Computed values

## gallium aluminum phosphide (GaAlP2) (space group Pmc2_1, #26)
r²SCAN results
cell volume V: 163.4 Å³
number of formula units Z: 2

## Cu-Zn compound Cu7Zn3 (space group C2/m, #12)
r²SCAN results
cell volume V (20 atoms): 240.4 Å³